Simulation summary

crystal & space group & theory & result \\
\hline
C4H5F2NO2 & P21/c & r2SCAN+rVV10 & energy above the convex hull 249 meV/atom; cohesive energy (E_coh) 4.64 eV/atom; D_calc 1.87 g/cc \\
ReTe2Cl4 & I-4 & r2SCAN+rVV10 & energy above the convex hull 5 meV/atom; cohesive energy (E_coh) 3.28 eV/atom; D_calc 4.88 g/cc; formation enthalpy with spin-orbit coupling -0.655 eV/atom \\